DFT results

r²SCAN gives SnZrCu2 (10-10) in P63/mmc a surface energy of 1.5 J/m2.
r²SCAN gives CdZn3Te2S2 in Amm2 a mean distance from Te to its 4 nearest neighbours of 2.656 Å.
r²SCAN gives CaY2F8 in Fmm2 an energy above hull of 52 meV/atom, a cohesive energy of 5.95 eV/atom and a density of 3.84 g/cm³.
r²SCAN predicts that Bi3Rh2Mg8 in Cmmm has an interband ε2 (0.5 eV) of 42, an interband ε2 (0.75 eV) of 42, an interband ε2 (1 eV) of 34, an interband ε2 (1.25 eV) of 29, an interband ε2 (1.5 eV) of 25 and an interband ε2 (2 eV) of 20.
r²SCAN predicts that Ga2Ni3Mg in P63/mmc has a colour CIELAB (L*) of 78, a colour CIELAB (a*) of 4, a colour CIELAB (b*) of 7 and a colour CIELAB (C*) of 9.
HSE06 + SOC gives conduction electrons in Y6TeO12 in R-3 a Seebeck coefficient at 300 K (doping 1e+18 per cm³) of -464 μV/K, a Seebeck coefficient at 300 K (doping 1e+19 per cm³) of -270 μV/K, a Seebeck coefficient at 300 K (doping 1e+20 per cm³) of -106 μV/K and a Seebeck coefficient at 300 K (doping 1e+21 per cm³) of -28 μV/K.
r²SCAN predicts that SrFe2AsN in Cmcm has a log moment slope with log volume of 0.64 and a hydrostatic bulk modulus of 96.5 GPa.
r²SCAN gives GaInZr6 in P4/mmm a reflectance (450 nm) of 54 %, a reflectance (550 nm) of 57 %, a reflectance (633 nm) of 56 % and a reflectance (650 nm) of 56 %.